[r2SCAN+rVV10] CsEuBr₃ (cesium europium bromide) (Pnma, No. 62): unit-cell volume = 781.6 Å³, number of atoms in the cell = 20